Calculated properties

When NiPt3O6 (space group Cmmm) is calculated with r2SCAN+U shifted to the HSE06 gap, the direct optical absorption onset E_onset at 10 μm⁻¹ is 1.48 eV and the maximum theoretical PV efficiency for a 0.5-micrometer-thick absorber (direct absorption only) is 29.3 %.
We ran r²SCAN on tetragonal CuLi3O3 (space group P4_2/mnm) and found that its root-mean-square displacement of Li along one axis at 0 K is 0.084 angstrom, its root-mean-square displacement of Cu along one axis at 0 K is 0.039 angstrom and its root-mean-square displacement of O along one axis at 0 K is 0.056 angstrom.
We ran r2SCAN+rVV10 on tetragonal SnTe3Tl4 (space group I4/mcm) and found that its E_hull is 5 meV atom⁻¹, its cohesive energy is 2.88 eV/atom, its crystallographic density Dx is 8.63 g/cm3 and its energy of formation including the spin-orbit interaction is -0.281 eV/atom. As measured, it has a density of 8.65 g/cm³ (tetragonal, calculated from lattice parameters, X-ray density).
When a Sn-on-Bi substitution (SnBi) in delta-bismuth triborate is calculated with r2SCAN with HSE06 band edges, the N_unpaired (q = +1) is 0.00, the N_unpaired (q = 0) is 1 and the N_unpaired (q = -1) is 0.00.
We ran r2SCAN+U, scaled to measurement on tetragonal BeMgSe2 (space group I-42d) and found that its Eem(Mn²⁺) from r²SCAN+U is 2.14 eV.
When CuAg2PCl6 (space group R3) is calculated with rev-vdW-DF2, the electron band mass is 0.73 mₑ.
When orthorhombic Ag5Mg4 (space group Immm) is calculated with r²SCAN, the N(EF) is 0.28 per eV per atom.
When Na2CaPuBr8 (space group P2/m) is calculated with r2SCAN+U, the saturation magnetization is 0.12 T.